Computed values

1. CeVO4Cl (#12): r2SCAN meta-GGA vib. entropy (50 K) 14.7 J/(mol K), vib. entropy (100 K) 49.7 J/(mol K), vib. entropy (200 K) 116.9 J/(mol K), vib. entropy (298 K) 168.7 J/(mol K), vib. entropy (600 K) 275.1 J/(mol K), vib. entropy (1000 K) 360.5 J/(mol K)
2. SrNiPdGe2 (I-4m2): r2SCAN meta-GGA convex hull distance ΔE_hull 33 meV/atom, E_coh 4.26 eV/atom, electronic DOS g(E_F) 0.59 per eV per atom, band value of the electronic specific heat coefficient 6.95 mJ/(mol K²), ρ 7.00 g/cm³
3. ZrMoN2 (P4/mmm): PBEsol+DMFT Sommerfeld parameter γ 8.224 mJ/(mol K²)
4. Ca2Pd2CoNiP4 (#21): PBEsol+DMFT Sommerfeld parameter γ 27.62 mJ/(mol K²)
5. Ca2CrMoO8 (I-4m2): DFT (PBEsol) orientationally averaged electronic relative permittivity ε_r,∞ 3.547, linear CTE α_avg (300 K) 8.185 ×10⁻⁶ K⁻¹, linear thermal expansion coefficient perpendicular to the c axis at 300 K 3.315 ×10⁻⁶ K⁻¹, linear expansion coefficient α_∥c at 300 K 17.92 ×10⁻⁶ K⁻¹, Grüneisen parameter at 300 K 0.861, C_p at 300 K 226.2 J/(mol K)
6. Pd5AuZn4 (#123): r2SCAN meta-GGA convex hull distance ΔE_hull 2 meV/atom, E_coh 3.50 eV/atom, electronic DOS g(E_F) 0.23 per eV per atom, band value of the electronic specific heat coefficient 5.4 mJ/(mol K²), ρ 11.45 g/cm³, DFT+SOC formation energy -0.518 eV/atom
7. Hf3Ir4Al (#123): r²SCAN, quasi-harmonic to first order, at constant pressure, with the electrons' part, if any constant-pressure heat capacity C_p at 300 K computed with the r2SCAN functional 195.2 J/(mol K)
8. Mg4GaSn (P4/mmm): r2SCAN meta-GGA convex hull distance ΔE_hull 34 meV/atom, E_coh 2.33 eV/atom, electronic DOS g(E_F) 0.37 per eV per atom, band value of the electronic specific heat coefficient 5.22 mJ/(mol K²), ρ 3.28 g/cm³, DFT+SOC formation energy -0.175 eV/atom
9. InCrTe4 (#12): r²SCAN+rVV10 convex hull distance ΔE_hull 98 meV/atom, E_coh 3.01 eV/atom, electronic DOS g(E_F) 0.54 per eV per atom, band value of the electronic specific heat coefficient 7.68 mJ/(mol K²), ρ 6.67 g/cm³, DFT+SOC formation energy -0.279 eV/atom
10. Hf3C2N (#139): DFT (PBEsol) frequency of the lowest Γ-point optical mode (negative values denote imaginary frequencies) 136.7 1/cm, linear CTE α_avg (300 K) 5.415 ×10⁻⁶ K⁻¹, Grüneisen parameter at 300 K 1.637, C_p at 300 K 115.68 J/(mol K), S(298.15 K) 123.06 J/(mol K)
11. Mo5P4 (#87): r2SCAN meta-GGA convex hull distance ΔE_hull 56 meV/atom, E_coh 5.21 eV/atom, electronic DOS g(E_F) 0.36 per eV per atom, band value of the electronic specific heat coefficient 7.56 mJ/(mol K²), ρ 7.13 g/cm³
12. CmNi2Pt3 (#191): r2SCAN meta-GGA convex hull distance ΔE_hull 9 meV/atom, E_coh 5.64 eV/atom, electronic DOS g(E_F) 0.85 per eV per atom, band value of the electronic specific heat coefficient 2.41 ×10⁻⁴ k_B/K per atom, ρ 16.04 g/cm³, M_tot 6.94 μB per formula unit
13. Hf2Mo (#139): PBEsol+DMFT Sommerfeld parameter γ 10.086 mJ/(mol K²)
14. TiAs (P213), (001) surface, 5.0 Å film: PBEsol+DMFT Sommerfeld parameter γ 3.120 mJ/(mol K²)
15. Sr3Ta2O2N4 (I4/mmm): r2SCAN meta-GGA convex hull distance ΔE_hull 99 meV/atom, E_coh 6.05 eV/atom, electronic DOS g(E_F) 0.12 per eV per atom, band value of the electronic specific heat coefficient 3.0 mJ/(mol K²), ρ 7.07 g/cm³, DFT+SOC formation energy -1.857 eV/atom
16. Ti3VGe2C2 (P3m1): r2SCAN meta-GGA convex hull distance ΔE_hull 11 meV/atom, E_coh 6.01 eV/atom, electronic DOS g(E_F) 0.44 per eV per atom, band value of the electronic specific heat coefficient 8.32 mJ/(mol K²), ρ 5.86 g/cm³